Computed values

Within r2SCAN, Ag$_3$AuSe$_2$ [R32, #155] is found to have a mean electronic permittivity of 11.63. Within r2SCAN, ordered Ba$_{0.5}$Sr$_{1.5}$Ge [Pmc2$_1$, #26] is found to have a mean electronic permittivity of 13.87.